DFT results

bct Sn [I4/mmm, tetragonal] by DFT-PBEsol => unit-cell volume 52.42 Å³, number of atoms in the cell 2
AsTe [Fm-3m, cubic] by r2SCAN+rVV10 => unit-cell volume 202.8 Å³, number of formula units Z 4
NiS [Fm-3m] by PET-OMat-S (machine-learned potential) => unit-cell volume (8 atoms) 105.6 Å³
TiCu₂Al [P4/mmm, tetragonal] by SG4 => unit-cell volume 54.25 Å³, number of formula units Z 1
Cd₄Se₃Te [R-3m, rhombohedral] by DFT-PBE => unit-cell volume (hexagonal axes) 605.4 Å³, number of formula units Z 3, volume per atom 25.23 Å³
CaHf(BO3)2 [R-3] by DFT-PBEsol => unit-cell volume (hexagonal axes, 30 atoms) 334.8 Å³
cubic SrTiO3 [Pm-3m] by BLYP => unit-cell volume (5 atoms) 62.70 Å³
Ag₂SbAsSe₂ [Pmn2₁, orthorhombic] by PET-OMAD-S (machine-learned potential) => unit-cell volume (Z = 2) 319.9 Å³, volume per atom 26.66 Å³
VMnFe₆ [P4/mmm, tetragonal] by DFT-r2SCAN => unit-cell volume 97.12 Å³, number of atoms in the cell 8
V2CuGa [P4/mmm] by DFT (LDA) => unit-cell volume 49.53 Å³, number of atoms in the cell 4
RbHTe [P2₁/m, monoclinic] by DFT-r2SCAN => unit-cell volume (Z = 2) 210.0 Å³
delafossite AgFeO₂ [R-3m, rhombohedral] by r2SCANh => unit-cell volume (hexagonal axes, 12 atoms) 148.2 Å³
Co6NiPd [Pm] by SevenNet-0 (machine-learned potential) => unit-cell volume (Z = 1) 91.24 Å³
CsPb₂LaF₈ [P-3m1, trigonal] by DFT-HSE06 => unit-cell volume 238.9 Å³, number of atoms in the cell 12
Na2TeO4 [P2/c] by DFT-r2SCAN => unit-cell volume 209.3 Å³, number of atoms in the cell 14, volume per atom 14.95 Å³
Cu₃Ta₂₂S₃₆ [Cm, monoclinic] by DFT-r2SCAN => unit-cell volume (122 atoms) 2224 Å³